DFT results

compound & space group & method & remark & result \\
\hline
RuTi2O6 & P312 & BLYP & another spin order may be lower & magnetic moment 1.89 μB/formula unit \\
FeWN₂ & No. 194 & r²SCAN & - & magnetic moment 0.00 μB per formula unit \\